First-principles data

crystal & space group & functional & result \\
\hline
tetragonal Al$_2$ZnRh$_4$Fe & P4/mmm, No. 123 & r²SCAN & unscreened Drude plasma frequency ħω_p 4.41 eV; lowest principal unscreened plasma frequency 4.14 eV; energy of the lowest plasmon mode 19.68 eV; fraction of incident sunlight absorbed by an opaque specimen 45 %; T$_{vis}$ of a 10 nm film 19 %; hyperbolic spectral bandwidth Δ(ħω) 0.00 eV \\
FeCoPt2 & P4/mmm & r²SCAN & unscreened Drude plasma frequency ħω_p 6.38 eV; plasmonic FOM (−Re ε/Im ε) at 633 nm 0.04; fraction of incident sunlight absorbed by an opaque specimen 37 %; T$_{vis}$ of a 10 nm film 14 %; hyperbolic spectral bandwidth Δ(ħω) 0.00 eV; average interband dielectric loss factor ε″ over the 800–2500 nm band 21 \\
Hf2CrPd & P4/mmm & r²SCAN & unscreened Drude plasma frequency ħω_p 4.67 eV; lowest principal unscreened plasma frequency 4.61 eV; energy of the lowest plasmon mode 13.21 eV; plasmonic FOM (−Re ε/Im ε) at 633 nm 0.07; fraction of incident sunlight absorbed by an opaque specimen 43 %; T$_{vis}$ of a 10 nm film 25 % \\
tetragonal In$_2$ZnRhBa & P4/mmm, No. 123 & r²SCAN & unscreened Drude plasma frequency ħω_p 3.26 eV; energy of the lowest plasmon mode 11.30 eV; fraction of incident sunlight absorbed by an opaque specimen 52 %; T$_{vis}$ of a 10 nm film 22 %; hyperbolic spectral bandwidth Δ(ħω) 0.00 eV; average interband dielectric loss factor ε″ over the 800–2500 nm band 11 \\
tetragonal In$_3$Rh$_4$Li & I4/mmm, No. 139 & r²SCAN & unscreened Drude plasma frequency ħω_p 5.42 eV; energy of the lowest plasmon mode 12.49 eV; plasmonic FOM (−Re ε/Im ε) at 633 nm 0.02; fraction of incident sunlight absorbed by an opaque specimen 42 %; T$_{vis}$ of a 10 nm film 25 %; hyperbolic spectral bandwidth Δ(ħω) 0.00 eV \\
orthorhombic Au$_3$Ag$_4$Ge & Immm, No. 71 & r²SCAN & unscreened Drude plasma frequency ħω_p 6.66 eV; lowest principal unscreened plasma frequency 5.79 eV; plasmonic FOM (−Re ε/Im ε) at 633 nm 1.2; fraction of incident sunlight absorbed by an opaque specimen 26 %; T$_{vis}$ of a 10 nm film 33 %; hyperbolic spectral bandwidth Δ(ħω) 0.00 eV \\
orthorhombic InAu$_5$ & Cmmm, No. 65 & r²SCAN & unscreened Drude plasma frequency ħω_p 7.93 eV; lowest principal unscreened plasma frequency 7.41 eV; plasmonic FOM (−Re ε/Im ε) at 633 nm 1.5; fraction of incident sunlight absorbed by an opaque specimen 21 %; T$_{vis}$ of a 10 nm film 39 %; hyperbolic spectral bandwidth Δ(ħω) 0.00 eV \\
orthorhombic AlMg & Cmcm, No. 63 & r²SCAN & unscreened Drude plasma frequency ħω_p 8.57 eV; lowest principal unscreened plasma frequency 8.04 eV; energy of the lowest plasmon mode 13.29 eV; plasmonic FOM (−Re ε/Im ε) at 633 nm 1.5; fraction of incident sunlight absorbed by an opaque specimen 15 %; T$_{vis}$ of a 10 nm film 14 % \\
rhombohedral NiAgS$_2$ & R$\bar{3}$m, No. 166 & r²SCAN & unscreened Drude plasma frequency ħω_p 2.46 eV; lowest principal unscreened plasma frequency 0.55 eV; energy of the lowest plasmon mode 18.30 eV; fraction of incident sunlight absorbed by an opaque specimen 58 %; T$_{vis}$ of a 10 nm film 37 %; hyperbolic spectral bandwidth Δ(ħω) 0.24 eV \\
ScRh3 & I4/mmm & r²SCAN & unscreened Drude plasma frequency ħω_p 4.27 eV; lowest principal unscreened plasma frequency 3.07 eV; energy of the lowest plasmon mode 9.78 eV; plasmonic FOM (−Re ε/Im ε) at 633 nm 0.27; fraction of incident sunlight absorbed by an opaque specimen 32 %; T$_{vis}$ of a 10 nm film 16 % \\
tetragonal SnPd$_2$LaAs & P4/nmm, No. 129 & r²SCAN & unscreened Drude plasma frequency ħω_p 4.11 eV; lowest principal unscreened plasma frequency 2.71 eV; energy of the lowest plasmon mode 12.35 eV; plasmonic FOM (−Re ε/Im ε) at 633 nm 0.03; fraction of incident sunlight absorbed by an opaque specimen 43 %; T$_{vis}$ of a 10 nm film 31 % \\
orthorhombic In$_2$Ca$_5$Si$_2$ & Cmce, No. 64 & r²SCAN & unscreened Drude plasma frequency ħω_p 2.20 eV; lowest principal unscreened plasma frequency 1.51 eV; energy of the lowest plasmon mode 11.88 eV; fraction of incident sunlight absorbed by an opaque specimen 49 %; T$_{vis}$ of a 10 nm film 31 %; hyperbolic spectral bandwidth Δ(ħω) 0.00 eV \\
AgPt2S4 & Fd-3m & r²SCAN & unscreened Drude plasma frequency ħω_p 3.13 eV; energy of the lowest plasmon mode 1.20 eV; width of the transparent region above the plasmon frequency 0.00 eV; fraction of incident sunlight absorbed by an opaque specimen 60 %; T$_{vis}$ of a 10 nm film 33 %; average interband dielectric loss factor ε″ over the 800–2500 nm band 6.4 \\
hexagonal NiSrAs & P$\bar{6}$m2, No. 187 & r²SCAN & unscreened Drude plasma frequency ħω_p 4.25 eV; lowest principal unscreened plasma frequency 1.36 eV; energy of the lowest plasmon mode 13.41 eV; onset of interband transitions 0.52 eV; fraction of incident sunlight absorbed by an opaque specimen 50 %; T$_{vis}$ of a 10 nm film 51 % \\
monoclinic Au$_2$F & C2, No. 5 & r²SCAN & unscreened Drude plasma frequency ħω_p 5.20 eV; lowest principal unscreened plasma frequency 2.55 eV; onset of interband transitions 0.47 eV; fraction of incident sunlight absorbed by an opaque specimen 50 %; hyperbolic spectral bandwidth Δ(ħω) 0.97 eV \\
Zr2TiN3 & I4/mmm & r²SCAN & unscreened Drude plasma frequency ħω_p 7.08 eV; lowest principal unscreened plasma frequency 4.77 eV; energy of the lowest plasmon mode 3.07 eV; width of the transparent region above the plasmon frequency 0.00 eV; plasmonic FOM (−Re ε/Im ε) at 633 nm 3.5; fraction of incident sunlight absorbed by an opaque specimen 21 % \\